DFT results

Q: What does HSE06 + SOC give for holes in Ba3Ge2N2 in P21/m?
A: The absolute Seebeck coefficient S(T = 900 K) at doping level N = 1e+18 cm⁻³ is -15 uV/K, the absolute Seebeck coefficient S(T = 900 K) at doping level N = 1e+19 cm⁻³ is -16 uV/K, the absolute Seebeck coefficient S(T = 900 K) at doping level N = 1e+20 cm⁻³ is -16 uV/K and the absolute Seebeck coefficient S(T = 900 K) at doping level N = 1e+21 cm⁻³ is -25 uV/K.

Task: estimate the r2SCAN + SOC result for holes in YTa3O9 in P21/m.
Answer: absolute Seebeck coefficient S(T = 900 K) at doping level N = 1e+18 cm⁻³ 843 uV/K, absolute Seebeck coefficient S(T = 900 K) at doping level N = 1e+19 cm⁻³ 645 uV/K, absolute Seebeck coefficient S(T = 900 K) at doping level N = 1e+20 cm⁻³ 446 uV/K and absolute Seebeck coefficient S(T = 900 K) at doping level N = 1e+21 cm⁻³ 248 uV/K

Task: estimate the HSE06 + SOC result for electrons as charge carriers in (H3O)2ZrF6 in C2/c (remark: The electrons are so heavy that they may hop rather than move in bands, which the calculation assumes).
Answer: absolute Seebeck coefficient S(T = 900 K) at doping level N = 1e+18 cm⁻³ -854 uV/K, absolute Seebeck coefficient S(T = 900 K) at doping level N = 1e+19 cm⁻³ -655 uV/K, absolute Seebeck coefficient S(T = 900 K) at doping level N = 1e+20 cm⁻³ -457 uV/K and absolute Seebeck coefficient S(T = 900 K) at doping level N = 1e+21 cm⁻³ -254 uV/K

Task: estimate the r2SCAN + SOC result for holes in 4H-Ge in P63/mmc (remark: The undoped crystal's own electrons and holes change the coefficient by 10 μV/K or more up to 10¹⁸ per cm³ at 300 K, up to 10¹⁹ at 600 K and up to 10²⁰ at 900 K, and the second set's often at heavier doping and lower temperature too. Those values, of which some even have their sign reversed, hang on the gap, and on giving electrons and holes the same relaxation time. r2SCAN usually makes a gap too narrow).
Answer: absolute Seebeck coefficient S(T = 900 K) at doping level N = 1e+18 cm⁻³ -168 uV/K, absolute Seebeck coefficient S(T = 900 K) at doping level N = 1e+19 cm⁻³ -32 uV/K and absolute Seebeck coefficient S(T = 900 K) at doping level N = 1e+20 cm⁻³ 169 uV/K

Task: estimate the HSE06 + SOC result for electrons as charge carriers in BaTe2O6 in Cmcm.
Answer: absolute Seebeck coefficient S(T = 900 K) at doping level N = 1e+18 cm⁻³ -656 uV/K, absolute Seebeck coefficient S(T = 900 K) at doping level N = 1e+19 cm⁻³ -458 uV/K, absolute Seebeck coefficient S(T = 900 K) at doping level N = 1e+20 cm⁻³ -264 uV/K and absolute Seebeck coefficient S(T = 900 K) at doping level N = 1e+21 cm⁻³ -96 uV/K

Task: estimate the r2SCAN + SOC result for holes in La3(TeO6)(BO3) in P63 (remark: The holes are so heavy that they may hop rather than move in bands, which the calculation assumes).
Answer: absolute Seebeck coefficient S(T = 900 K) at doping level N = 1e+18 cm⁻³ 890 uV/K, absolute Seebeck coefficient S(T = 900 K) at doping level N = 1e+19 cm⁻³ 691 uV/K, absolute Seebeck coefficient S(T = 900 K) at doping level N = 1e+20 cm⁻³ 493 uV/K and absolute Seebeck coefficient S(T = 900 K) at doping level N = 1e+21 cm⁻³ 295 uV/K

Q: What does HSE06 + SOC give for holes in SrGa2Te4 in I422?
A: The absolute Seebeck coefficient S(T = 900 K) at doping level N = 1e+18 cm⁻³ is 322 uV/K, the absolute Seebeck coefficient S(T = 900 K) at doping level N = 1e+19 cm⁻³ is 406 uV/K, the absolute Seebeck coefficient S(T = 900 K) at doping level N = 1e+20 cm⁻³ is 229 uV/K and the absolute Seebeck coefficient S(T = 900 K) at doping level N = 1e+21 cm⁻³ is 105 uV/K.

Q: What does r2SCAN + SOC give for electrons as charge carriers in Ba2Ge5N8 in Pmn21?
A: The absolute Seebeck coefficient S(T = 900 K) at doping level N = 1e+18 cm⁻³ is -482 uV/K, the absolute Seebeck coefficient S(T = 900 K) at doping level N = 1e+19 cm⁻³ is -288 uV/K and the absolute Seebeck coefficient S(T = 900 K) at doping level N = 1e+20 cm⁻³ is -121 uV/K.

Q: What does r2SCAN + SOC give for electrons as charge carriers in SrCF in C2/m?
A: The absolute Seebeck coefficient S(T = 900 K) at doping level N = 1e+18 cm⁻³ is -718 uV/K, the absolute Seebeck coefficient S(T = 900 K) at doping level N = 1e+19 cm⁻³ is -519 uV/K, the absolute Seebeck coefficient S(T = 900 K) at doping level N = 1e+20 cm⁻³ is -324 uV/K and the absolute Seebeck coefficient S(T = 900 K) at doping level N = 1e+21 cm⁻³ is -148 uV/K.

Q: What does HSE06 + SOC give for holes in SrZn2Sb2 in P-3m1?
A: The absolute Seebeck coefficient S(T = 900 K) at doping level N = 1e+18 cm⁻³ is -76 uV/K, the absolute Seebeck coefficient S(T = 900 K) at doping level N = 1e+19 cm⁻³ is 14 uV/K and the absolute Seebeck coefficient S(T = 900 K) at doping level N = 1e+20 cm⁻³ is 136 uV/K.

Q: What does r2SCAN + SOC give for holes in Ag2SnSe2S in Cmc21 (remark: The undoped crystal's own electrons and holes change the coefficient by 10 μV/K or more up to 10¹⁸ per cm³ at 300 K, up to 10¹⁹ at 600 K and up to 10²⁰ at 900 K, and the second set's often at heavier doping and lower temperature too. Those values, of which some even have their sign reversed, hang on the gap, and on giving electrons and holes the same relaxation time. r2SCAN usually makes a gap too narrow. HSE06 gives these bands a gap of 0.80 eV)?
A: The absolute Seebeck coefficient S(T = 900 K) at doping level N = 1e+18 cm⁻³ is -124 uV/K, the absolute Seebeck coefficient S(T = 900 K) at doping level N = 1e+19 cm⁻³ is -63 uV/K, the absolute Seebeck coefficient S(T = 900 K) at doping level N = 1e+20 cm⁻³ is 288 uV/K and the absolute Seebeck coefficient S(T = 900 K) at doping level N = 1e+21 cm⁻³ is 161 uV/K.

Task: estimate the HSE06 + SOC result for holes in SrSe2 in I4/mcm.
Answer: absolute Seebeck coefficient S(T = 900 K) at doping level N = 1e+18 cm⁻³ 576 uV/K, absolute Seebeck coefficient S(T = 900 K) at doping level N = 1e+19 cm⁻³ 379 uV/K, absolute Seebeck coefficient S(T = 900 K) at doping level N = 1e+20 cm⁻³ 194 uV/K and absolute Seebeck coefficient S(T = 900 K) at doping level N = 1e+21 cm⁻³ 71 uV/K

Task: estimate the HSE06 + SOC result for holes in cubic double perovskite lead magnesium tungstate.
Answer: absolute Seebeck coefficient S(T = 900 K) at doping level N = 1e+18 cm⁻³ 652 uV/K, absolute Seebeck coefficient S(T = 900 K) at doping level N = 1e+19 cm⁻³ 454 uV/K, absolute Seebeck coefficient S(T = 900 K) at doping level N = 1e+20 cm⁻³ 260 uV/K and absolute Seebeck coefficient S(T = 900 K) at doping level N = 1e+21 cm⁻³ 104 uV/K

Task: estimate the r2SCAN + SOC result for electrons as charge carriers in Cs3(B12H12)Cl in R-3m.
Answer: absolute Seebeck coefficient S(T = 900 K) at doping level N = 1e+18 cm⁻³ -579 uV/K, absolute Seebeck coefficient S(T = 900 K) at doping level N = 1e+19 cm⁻³ -384 uV/K, absolute Seebeck coefficient S(T = 900 K) at doping level N = 1e+20 cm⁻³ -208 uV/K and absolute Seebeck coefficient S(T = 900 K) at doping level N = 1e+21 cm⁻³ -86 uV/K

Task: estimate the HSE06 + SOC result for electrons in Na2AuAs in Cmcm.
Answer: absolute Seebeck coefficient S(T = 900 K) at doping level N = 1e+18 cm⁻³ -299 uV/K, absolute Seebeck coefficient S(T = 900 K) at doping level N = 1e+19 cm⁻³ -339 uV/K and absolute Seebeck coefficient S(T = 900 K) at doping level N = 1e+20 cm⁻³ -167 uV/K

Task: estimate the r2SCAN + SOC result for holes in Er2NiAs2 in P63/mmc (remark: The undoped crystal's own electrons and holes change the coefficient by 10 μV/K or more up to 10²¹ per cm³ at 300 K, up to 10²¹ at 600 K and up to 10²¹ at 900 K, and the second set's often at heavier doping and lower temperature too. Those values, of which some even have their sign reversed, hang on the overlap, and on giving electrons and holes the same relaxation time. r2SCAN can close a real gap. In the DFT code and without spin-orbit coupling, HSE06 gives these bands no gap).
Answer: absolute Seebeck coefficient S(T = 900 K) at doping level N = 1e+18 cm⁻³ -25 uV/K, absolute Seebeck coefficient S(T = 900 K) at doping level N = 1e+19 cm⁻³ -25 uV/K, absolute Seebeck coefficient S(T = 900 K) at doping level N = 1e+20 cm⁻³ -23 uV/K and absolute Seebeck coefficient S(T = 900 K) at doping level N = 1e+21 cm⁻³ -9 uV/K